Al0.125Ga0.875P/AlP on GaP(001) was studied in HSE06 + spin-orbit coupling, where its conduction band offset (AlP relative to Al0.125Ga0.875P) equals -0.546 eV, its valence band offset (Al0.125Ga0.875P relative to AlP) equals 0.520 eV, its computed band gap Eg of Al0.125Ga0.875P equals 2.230 eV and its computed band gap Eg of AlP equals 2.204 eV.
Within HSE06 + spin-orbit coupling, the Cd0.5625Mg0.4375Se0.5Te0.5/InxGa1−xSb (x = 0.375) heterojunction, (110) orientation, at the in-plane lattice constant of In0.375Ga0.625Sb (remark: this method failed a lab check: barrier for electrons) is found to have a conduction band offset (In0.375Ga0.625Sb relative to Cd0.5625Mg0.4375Se0.5Te0.5) of -0.269 eV.